Crystal; Space group; Method; Result
BiBa3LiTe2; Cmce; r2SCAN+rVV10; unit cell volume (Z = 8) 2169 Å³
Mo2WAl; P4/mmm; DFT-LDA; "unit cell volume (Z = 1) 59.68 Å³; volume per atom 14.92 Å³"
Zn7CaS5Se3; P3m1; PET-OMat-S+D3(BJ) (machine-learned potential); unit cell volume (Z = 1) 347.1 Å³
Hf5BN4; I4/m; HSEsol; "unit cell volume 235.7 Å³; number of atoms in the cell 20"